Computed values

Calculations on Cs<sub>2</sub>MnCl<sub>6</sub> (Fm-3m) with r2SCAN+rVV10 yield a theoretical direct gap E<sub>g</sub>^dir of 1.59 eV.

With r2SCAN+U+rVV10, we obtain for K<sub>2</sub>CoCl<sub>6</sub> (I4/mmm) a theoretical direct gap E<sub>g</sub>^dir of 0.50 eV.

With HSE, we obtain for rock-salt BaTe a theoretical direct gap E<sub>g</sub>^dir of 2.71 eV.

Calculations on NaTlAl<sub>2</sub>Te<sub>4</sub> (I422) with HSE yield a theoretical direct gap E<sub>g</sub>^dir of 2.66 eV.

Calculations on RaTeI (C2/m) with HSE yield a theoretical direct gap E<sub>g</sub>^dir of 1.63 eV.

Calculations on Cu<sub>3</sub>SbSe<sub>3</sub> (R-3) with r2SCANh yield a theoretical direct gap E<sub>g</sub>^dir of 1.30 eV and a density of 6.07 g/cm3.

With HSE, we obtain for Ag<sub>3</sub>AsI<sub>6</sub> (R3) a theoretical direct gap E<sub>g</sub>^dir of 2.38 eV.

With r2SCAN+rVV10, we obtain for IrO<sub>2</sub>H (Pnnm) a theoretical direct gap E<sub>g</sub>^dir of 2.09 eV.